DFT results

Formula & Symmetry & Method & Result \\
\hline
K$_2$AgVCl$_6$ & C2/m & r²SCAN+U+rVV10 & electron density of states mass 7.3 m_e; effective density of conduction states at 300 K 5e+20 per cm³; distance to the next conduction band of its spin 1.24 eV; hole mass 14 m_e; hole density of states mass 16 m_e; effective density of valence states at 300 K 1.7e+21 per cm³ \\
C4H6F4O2 & P21/c & r²SCAN+rVV10 & electron density of states mass 1.2 m_e; effective density of conduction states at 300 K 3.1e+19 per cm³; distance to the next conduction band 0.51 eV; hole mass 7.5 m_e; hole density of states mass 17 m_e; effective density of valence states at 300 K 1.7e+21 per cm³ \\
KNi(SO$_4$)$_2$ & P$\bar{3}$ & r²SCAN+U & electron density of states mass 6.2 m_e; effective density of conduction states at 300 K 3.9e+20 per cm³; distance to the next conduction band of its spin 3.12 eV; hole mass 4.5 m_e; hole density of states mass 4.1 m_e; effective density of valence states at 300 K 2.1e+20 per cm³ \\
LiTl$_3$V$_2$Cl$_9$ & C2/m & r²SCAN+U & electron density of states mass 12 m_e; effective density of conduction states at 300 K 1e+21 per cm³; distance to the next conduction band of its spin 1.93 eV; hole mass 28 m_e; hole density of states mass 9.7 m_e; effective density of valence states at 300 K 7.6e+20 per cm³ \\
Ca$_4$CrN$_4$ & Pnma & r2SCAN meta-GGA & electron density of states mass 7.9 m_e; effective density of conduction states at 300 K 5.5e+20 per cm³; distance to the next conduction band 0.00 eV; hole mass 2.1 m_e; hole density of states mass 3.0 m_e; effective density of valence states at 300 K 1.3e+20 per cm³ \\
La$_2$ZnZrO$_6$ & R$\bar{3}$ & r2SCAN meta-GGA & electron density of states mass 6.0 m_e; effective density of conduction states at 300 K 3.6e+20 per cm³; distance to the next conduction band 0.12 eV; hole mass 1.3 m_e; hole density of states mass 4.0 m_e; effective density of valence states at 300 K 2e+20 per cm³ \\
K$_5$TcO$_4$F$_2$ & Amm2 & r2SCAN meta-GGA & electron density of states mass 1.1 m_e; effective density of conduction states at 300 K 3.1e+19 per cm³; distance to the next conduction band of its spin 0.24 eV; hole mass 25 m_e; hole density of states mass 12 m_e; effective density of valence states at 300 K 1e+21 per cm³ \\
K$_2$PtO$_2$ & Immm & r2SCAN meta-GGA & electron density of states mass 11 m_e; effective density of conduction states at 300 K 9.6e+20 per cm³; distance to the next conduction band 1.46 eV; hole mass 2.1 m_e; hole density of states mass 6.9 m_e; effective density of valence states at 300 K 4.5e+20 per cm³ \\
Cs2Ag2TiSe4 & C222 & r²SCAN+rVV10 & electron density of states mass 0.86 m_e; effective density of conduction states at 300 K 2e+19 per cm³; distance to the next conduction band 0.34 eV; hole mass 0.81 m_e; hole density of states mass 2.1 m_e; effective density of valence states at 300 K 7.6e+19 per cm³ \\
BiCuIO$_6$ & C2/c & r2SCAN meta-GGA & electron density of states mass 9.3 m_e; effective density of conduction states at 300 K 7.1e+20 per cm³; distance to the next conduction band of its spin 0.61 eV; hole mass 16 m_e; hole density of states mass 10 m_e; effective density of valence states at 300 K 8.5e+20 per cm³ \\
CsAuSiH6 & P1 & r2SCAN meta-GGA & electron density of states mass 1.5 m_e; effective density of conduction states at 300 K 4.4e+19 per cm³; distance to the next conduction band 0.74 eV; hole mass 7.5 m_e; hole density of states mass 14 m_e; effective density of valence states at 300 K 1.3e+21 per cm³ \\
SiAs$_4$Te$_7$ & P$\bar{3}$m1 & r²SCAN+rVV10 & electron density of states mass 0.87 m_e; effective density of conduction states at 300 K 2e+19 per cm³; distance to the next conduction band 0.00 eV; hole mass 0.23 m_e; hole density of states mass 1.5 m_e; effective density of valence states at 300 K 4.4e+19 per cm³ \\